Simulation summary

Task: estimate the PBEsol result for scandium(III) sulfide (space group P1̄).
Answer: volume of the conventional unit cell (30 atoms) 618.6 Å³